DFT results

We ran vdW-DF2 on MoCrO3S3 (Pm, monoclinic) and found that its volume of the unit cell is 184.9 Å³, its number of formula units Z is 1 and its volume per atom is 23.11 Å³.
When Sn2HfS4Se2 (C2/m) is calculated with rVV10, the volume of the unit cell is 446.9 Å³ and the number of atoms in the cell is 18.
When MgGd2Ge2 (P4/mbm, tetragonal) is calculated with PBE+U, the volume of the unit cell (10 atoms) is 232.6 Å³.
We ran PBEsol on ordered Si0.5Ge0.25Sn0.25 (Fmm2, orthorhombic) and found that its volume of the unit cell is 403.6 Å³ and its number of atoms in the cell is 16.
We ran r²SCAN on Ba2ZnGe2OS6 (P-421m) and found that its volume of the unit cell is 602.4 Å³, its number of atoms in the cell is 24 and its volume per atom is 25.10 Å³.
When Nb2Mo3O14 (R-3m, rhombohedral) is calculated with HSE06, the volume of the unit cell (hexagonal axes) is 881.2 Å³, the number of atoms in the cell is 57 and the volume per atom is 15.46 Å³.
When LiMn2O4 (Fd-3m, cubic) is calculated with PBEsol, the volume of the unit cell is 522.4 Å³ and the number of formula units Z is 8.
We ran MACE-MPA-0 (machine-learned potential) on cubic Mn3Ga (Fm-3m, cubic) and found that its volume of the unit cell (16 atoms) is 198.6 Å³.